Simulation summary

* monoclinic Ag2MgSiTe4 (space group Pc, #7): DFT (r2SCAN) magnetic moment 0.00 μB/formula unit
* orthorhombic Ba3Au2Sn3 (space group Cmcm, #63): DFT (PBEsol) magnetic moment 0.00 μB/formula unit
* γ-Ca2SiO4 (space group Pnma, #62): PBE0 magnetic moment 0.00 μB/formula unit
* tetragonal Ag6GeO4(SO4) (space group I41/amd, #141): hybrid DFT (HSE06) magnetic moment 0.00 μB/formula unit
* orthorhombic Pb2LaO3I (space group Pmma, #51): r2SCAN+rVV10 magnetic moment 0.00 μB/formula unit
* In2GaAsS3 (space group P3m1): HSE06+D3 magnetic moment 0.00 μB/formula unit
* monoclinic Zn2SiS4 (space group C2, #5): DFT (r2SCAN) magnetic moment 0.00 μB/formula unit
* orthorhombic K7Cu5Au24 (space group Immm, #71): DFT (r2SCAN) magnetic moment 0.00 μB/formula unit
* rhombohedral LaAcTi2O6 (space group R32, #155): DFT (r2SCAN) magnetic moment 2.0 μB/formula unit
* hexagonal Nb7Fe6B8 (space group P6/m, #175): DFT (r2SCAN) magnetic moment 0.00 μB/formula unit
* orthorhombic La2Cu2O5 (space group Pbam, #55): r2SCAN+U magnetic moment 0.00 μB/formula unit
* MgGa2SiN4 (space group Pmn21): DFT (r2SCAN) magnetic moment 0.00 μB/formula unit
* monoclinic Bi3VNbO9 (space group P21, #4): PBE+U (remark: another spin order may be lower) magnetic moment 0.99 μB/formula unit
* hexagonal FeTe (space group P63/mmc, #194): DFT (PBEsol) (remark: other calculations of this phase find no net moment) magnetic moment 1.46 μB/formula unit
* Cd2CrO4 (space group I4/mmm): DFT (r2SCAN) (remark: another spin order may be lower) magnetic moment 2.00 μB/formula unit
* trigonal CsMnInCl6 (space group P312, #149): r2SCAN+U+rVV10 magnetic moment 5.00 μB/formula unit